Within r2SCAN, MgAl7O (P4/nmm, #129) is found to have a magnetic moment of 0.00 μB/formula unit.
Within PBE, Cs2BaEuCl6 (P21/c, #14) is found to have a magnetic moment of 7.0 μB per formula unit.
LaCo4Ni (P-6m2) was studied in r2SCAN, where its net magnetic moment per formula unit equals 6.5 μB.
mercury(II) sulfide (Pnma, #62) was studied in r2SCAN, where its total magnetic moment equals 0.00 μB per formula unit.